Simulation summary

DFT (PBEsol) gives AuBiTe4 (P2/m) a unit cell volume of 179.7 Å³, a number of formula units Z of 1 and a volume per atom of 29.95 Å³.

HSEsol predicts that Cs4LaSc3P8S28 (C2) has a volume of the unit cell of 2357 Å³ and a number of formula units Z of 2.